Simulation summary

When a (0001) slab of rhombohedral Cs3C14 in R-3, rhombohedral is calculated with r2SCAN+rVV10, the workfunction is 2.3 eV.

We ran r2SCAN+rVV10 on monoclinic Zn3AsIBr2 in Pm, monoclinic and found that its principal component of the electric field gradient at the arsenic site is 3.21 ×10²¹ V/m², its arsenic electric field gradient (EFG) asymmetry parameter is 0.94, its magnitude of e²qQ/h at the As site is 24.2 MHz, its position of the highest-frequency peak in the arsenic NQR spectrum is 13.7 MHz, its principal component of the electric field gradient at the iodine site is -26.7 ×10²¹ V/m² and its iodine electric field gradient (EFG) asymmetry parameter is 0.11.

When a (010) slab of monoclinic Cs13NaMgGe16 in P21/c, monoclinic is calculated with r2SCAN (remark: perhaps lowered by a distortion), the surface energy per unit area is 0.2 J/m2.

When monoclinic RbNa2CrF6 in P21/c, monoclinic is calculated with r2SCAN+U, the magnetisation μ_0M is 0.24 T.

We ran r2SCAN+U shifted to the HSE06 gap on orthorhombic Mn2InO5 in Pbam, orthorhombic and found that its long-wavelength refractive index is 2.29, its clamped-ion dielectric permittivity ε(∞) is 5.22, its refractive index at 589 nm is 2.38, its birefringence Δn at long wavelengths is 0.161, its birefringence value (Δn) at λ = 589 nm is 0.182 and its Abbe number is 17.

When rhombohedral Ba2SrIn3Sn3H3 in R3, rhombohedral is calculated with HSE12, the calculated direct gap E_g,dir is 1.201 eV and the median photon energy of the optical transitions is 3.157 eV.

We ran r2SCAN on orthorhombic PrRe4Si2 in Cmmm, orthorhombic and found that its principal component of the electric field gradient at the silicon site is 2.19 ×10²¹ V/m² and its silicon electric field gradient (EFG) asymmetry parameter is 0.16.

When VS2 in R-3m is calculated with r2SCAN+rVV10, the mean V Bader volume is 8.6 Å³ and the mean S Bader volume is 22.5 Å³.